DFT results

Formula & Symmetry & Functional & Result \\
\hline
Tm$_2$CdS$_4$ thiospinel & - & revPBE & unit cell volume (Z = 8) 1432 Å³ \\
HfGeO$_4$ & I4$_1$/amd & DFT (PBEsol) & conventional cell volume 278.0 Å³; number of atoms in the cell 24; volume per atom 11.58 Å³ \\
Cu$_4$Zn$_2$Si$_2$Se$_7$S & Pm & r2SCAN meta-GGA & cell volume V 331.4 Å³; number of formula units Z 1 \\
Au-Ag-Zn compound AuAgZn$_2$ & Fm$\bar{3}$m & DFT (PBEsol) & unit cell volume (16 atoms) 243.1 Å³; volume per atom 15.19 Å³ \\